Simulation summary

At the PBEsol level, TaMoCo2 (Cmmm) shows a volume of the unit cell of 104.4 Å³, a number of atoms in the cell of 8 and a volume per atom of 13.05 Å³.
According to r²SCAN, Sc₂HfZrP₄ (P2/m, monoclinic) has a conventional cell volume of 147.2 Å³ and a number of atoms in the cell of 8.
According to PET-OMat-S (machine-learned potential), BaSnP₂O₈ (P3̄m1, trigonal) has a volume of the unit cell (12 atoms) of 183.9 Å³.
According to PBE, rutile VO₂ (P4₂/mnm, tetragonal) has a cell volume V of 59.72 Å³ and a number of formula units Z of 2.
At the r²SCAN level, ordered Mg₀.₈Cd₀.₂Te (R3m, rhombohedral) shows a conventional cell volume (hexagonal axes) of 1023 Å³, a number of atoms in the cell of 30 and a volume per atom of 34.10 Å³.
According to r²SCAN, Sr₂AuBiO₆ (C2/m, monoclinic) has a unit cell volume (20 atoms) of 302.6 Å³ and a volume per atom of 15.13 Å³.
According to r²SCAN, BaRhNbO₆ (C2, monoclinic) has a volume of the conventional unit cell (36 atoms) of 545.4 Å³ and a volume per atom of 15.15 Å³.
According to r²SCAN, Pb₃C₂Ge (P3m1, trigonal) has a volume of the unit cell (12 atoms) of 276.1 Å³.
At the PBEsol level, CdZnSn₂As₄ (I4̄, tetragonal) shows a unit cell volume of 424.2 Å³ and a number of formula units Z of 2.
According to r²SCAN, Sc₆Pt₁₃In₄ (Im3̄m, cubic) has a volume of the conventional unit cell (46 atoms) of 846.4 Å³ and a volume per atom of 18.40 Å³.
According to PBE, PbGe₃ (C2/m, monoclinic) has a unit cell volume (Z = 4) of 458.6 Å³ and a volume per atom of 28.66 Å³.
At the r²SCAN level, Y₃IrSn₂ (Pnma, orthorhombic) shows a conventional cell volume (Z = 4) of 628.6 Å³.
According to PET-OMat-S (machine-learned potential), CdHg₃Te₄ (Amm2, orthorhombic) has a unit cell volume of 590.3 Å³ and a number of formula units Z of 2.
At the PET-OMat-S (machine-learned potential) level, La₂PtGe₃ (Pmm2, orthorhombic) shows a unit cell volume of 141.4 Å³ and a number of atoms in the cell of 6.
At the r²SCAN+rVV10 level, AuTlP (C2/m, monoclinic) shows a cell volume (12 atoms) of 278.4 Å³.
According to SevenNet-0 (machine-learned potential), Pb₆Se₅Te (P3m1, trigonal) has a unit cell volume of 463.1 Å³ and a number of atoms in the cell of 12.
At the r²SCAN level, LiGaTi₂O₆ (C2/m, monoclinic) shows a volume of the conventional unit cell of 222.4 Å³ and a number of atoms in the cell of 20.
At the HSE06 level, La₂AuSi (Pmmm, orthorhombic) shows a unit cell volume (Z = 1) of 104.5 Å³ and a volume per atom of 26.12 Å³.
At the r²SCAN+rVV10 level, Pb3GeSe4 (C2/m) shows a unit cell volume (32 atoms) of 961.7 Å³.
At the r²SCAN level, CoPd₅SiB (Pmc2₁, orthorhombic) shows a cell volume V (16 atoms) of 211.5 Å³.
According to PBEsol, Ba-I (remark: doubtful) has a unit cell volume (2 atoms) of 116.3 Å³.
At the PBEsol level, IrPtNi₂Al₄ (I4mm, tetragonal) shows a volume of the unit cell of 207.0 Å³, a number of formula units Z of 2 and a volume per atom of 12.94 Å³.
At the r²SCAN+rVV10 level, C₂₀H₁₃N₃S (P1̄, triclinic) shows a volume of the conventional unit cell (74 atoms) of 754.8 Å³ and a volume per atom of 10.20 Å³.
At the HSE06 level, Au₃Zn (P4/mmm, tetragonal) shows a cell volume (4 atoms) of 66.96 Å³.
At the HSE06 level, Li2Ga2S3Se (C2) shows a volume of the unit cell (16 atoms) of 333.2 Å³ and a volume per atom of 20.83 Å³.
At the rVV10 level, Cr₂AlC MAX phase (P6₃/mmc, hexagonal) shows a volume of the conventional unit cell of 90.16 Å³, a number of formula units Z of 2 and a volume per atom of 11.27 Å³.
According to r²SCAN, TiNbAl₂ (P4/mmm, tetragonal) has a cell volume of 65.12 Å³ and a number of atoms in the cell of 4.
At the r²SCAN level, Sr₅Ag₄Zn (P4/mmm, tetragonal) shows a cell volume V (10 atoms) of 295.2 Å³.
At the HSE06 level, InAl₂P₃ (Cc, monoclinic) shows a unit cell volume of 528.0 Å³, a number of atoms in the cell of 24 and a volume per atom of 22.00 Å³.
At the HSE06 level, TiCrC2 (R3m) shows a volume of the conventional unit cell (hexagonal axes) of 107.7 Å³ and a number of formula units Z of 3.
According to r²SCAN+rVV10, Na₂HfTeO₆ (R3̄, rhombohedral) has a unit-cell volume (hexagonal axes, 30 atoms) of 353.1 Å³.
At the r²SCAN+D3(BJ) level, Sb₃InTe₆ (R3m, rhombohedral) shows a unit cell volume (hexagonal axes, Z = 3) of 969.2 Å³ and a volume per atom of 32.31 Å³.